Computed values

AgGeO(AsO4) [C2/c] was studied in r2SCAN, where its dE_g/dP equals 30.1 meV/GPa, its computed hydrostatic deformation potential of the gap (dE_g/dlnV) equals -3.86 eV and its hydrostatic bulk modulus equals 128 GPa. Within r2SCAN, Na2SnTeO6 [P21/c] is found to have a dE_g/dP of 70.8 meV/GPa, a computed hydrostatic deformation potential of the gap (dE_g/dlnV) of -10.0 eV, a computed volume deformation potential of the minimum direct band gap of -10.0 eV and a hydrostatic bulk modulus of 142 GPa. Within r²SCAN+U, Mn2Si(P2O7)2 [C2/c] is found to have a dE_g/dP of -21.0 meV/GPa, a computed hydrostatic deformation potential of the gap (dE_g/dlnV) of 1.21 eV, a computed volume deformation potential of the minimum direct band gap of 1.63 eV, a d(log moment)/d(log volume) of 0.01 and a hydrostatic bulk modulus of 57.6 GPa. Within r²SCAN+rVV10, C18H18Bi2Br6S4 [P-1] is found to have a dE_g/dP of 23.7 meV/GPa, a computed hydrostatic deformation potential of the gap (dE_g/dlnV) of -0.25 eV and a hydrostatic bulk modulus of 10.7 GPa.